First-principles data

| Formula | System | Method | Remark | Magnetic moment (q = +3) [μ_B] |
|---|---|---|---|---|
| 2H-AlN | boron incorporated on the aluminum sublattice complexed with carbon incorporated on the nitrogen sublattice | HSE06 hybrid DFT | B_Al–C_N(+3) has rearranged away from the named sites | 0 |